Within r²SCAN+rVV10, hexagonal In6ZnSb2 (P-62m) is found to have a volume of 26 Å³/atom.

the tetragonal Ni2MgY2(100) surface (P4/mbm) (spin polarization neglected) was studied in r2SCAN meta-GGA, where its work function equals 3.4 eV.